According to r2SCAN+rVV10, tetragonal K₂Ba₂OTe₂ [I4/mmm] has a magnetic moment per formula unit of 0.00 μB.
At the r²SCAN level, orthorhombic Y₆NiZn₂ [Immm] shows a total magnetic moment per formula unit of 0.00 μB.
According to r2SCAN+rVV10, Ti2Bi [I4/mmm] has a magnetic moment of 0.89 μB per formula unit.
At the GGA-PBEsol level, triclinic CsHSO₄ (cesium hydrogen sulfate) [P1] shows a net moment of 0.00 μB/formula unit.
According to r²SCAN, orthorhombic Ba₆GaSi₂ [Immm] has a net moment of 0.00 μB/formula unit.
According to rVV10, orthorhombic PtAsO₂F₆ [Cmmm] (remark: another spin order may be lower) has a net moment of 1.00 μB/formula unit.
At the r2SCAN+rVV10 level, monoclinic Ba₃In₂P₄ [C2/c] shows a magnetic moment of 0.00 μB per formula unit.
According to r²SCAN, Ir3Pt2Be3 [P4/mmm] (remark: the magnetic order is undecided) has a magnetic moment per formula unit of 0.66 μB.
According to r²SCAN, trigonal Cu₂AgSi₃P₃S₃ [P31m] has a magnetic moment per formula unit of 0.00 μB.
At the r²SCAN level, DyNi4Si [Cmmm] (remark: 4f moments left out) shows a magnetic moment of 0.00 μB per formula unit.
At the PBE+U level, cubic cobalt(II,III) oxide (remark: in its own antiferromagnetic order) shows a magnetic moment of 0.00 μB/formula unit.
At the r2SCANh level, monoclinic Pb₄FeSb₆S₁₄ [P2₁/c] (remark: in its own antiferromagnetic order) shows a total spin moment of 0.00 μB/formula unit.
At the GGA-PBE level, cubic Ag₂O (silver oxide) [Fd-3m] shows a net magnetisation of 0.46 μB per formula unit.
According to HSEsol, orthorhombic Na₂SiO₃ (sodium metasilicate) [Cmc2₁] has a M_tot per f.u. of 0.00 Bohr magnetons.
At the r2SCAN+U level, triclinic Ca₄Fe₉O₁₇ [P1] (remark: the magnetic order is undecided) shows a magnetic moment per formula unit of 0.00 μB.
At the GGA-PBEsol level, orthorhombic PdMn₃B₂ [Fmm2] (remark: another spin order may be lower) shows a net moment per formula unit of 4.17 μB.